First-principles data

Formula & Symmetry & Functional & Result \\
\hline
NbPtTe4 & P2/m & PBE+D3(BJ) & volume of the unit cell 154.2 Å³; number of atoms in the cell 6; volume per atom 25.69 Å³ \\
Ag & - & DFT (PBEsol) & volume of the unit cell 66.55 Å³; number of atoms in the cell 4 \\
Sr$_4$N$_2$BrI & R$\bar{3}$m & hybrid DFT (HSE06) & volume of the unit cell (hexagonal axes) 619.1 Å³; number of atoms in the cell 24 \\
MoMnRuIr5 & Amm2 & DFT (r2SCAN) & volume of the unit cell 225.4 Å³; number of atoms in the cell 16; volume per atom 14.09 Å³ \\
Bi$_3$RuTi$_2$O$_9$ & P$\bar{3}$m1 & DFT (PBEsol) & volume of the unit cell 182.4 Å³; number of formula units Z 1 \\
LiScSn2O6 & R3 & SevenNet-0+D3(BJ) (machine-learned potential) & volume of the unit cell (hexagonal axes, Z = 3) 347.4 Å³ \\
Cd5HgS6 & P31m & r2SCAN+D3(BJ)-ATM & volume of the unit cell (12 atoms) 302.5 Å³; volume per atom 25.21 Å³ \\
V$_3$C$_2$ & Pnma & DFT (PBE) & volume of the unit cell 192.4 Å³; number of formula units Z 4 \\
Co$_6$Ir & I4/mmm & DFT (r2SCAN) & volume of the unit cell (28 atoms) 332.1 Å³ \\
LiCaBi & P-62m & hybrid DFT (HSE06) & volume of the unit cell 238.2 Å³; number of atoms in the cell 9 \\
CdAlGe3Si3AsS & R3m & DFT (r2SCAN) & volume of the unit cell (hexagonal axes, 60 atoms) 1341 Å³ \\
CaZnO$_2$ & R$\bar{3}$m & HSEsol & volume of the unit cell (hexagonal axes, Z = 3) 187.2 Å³ \\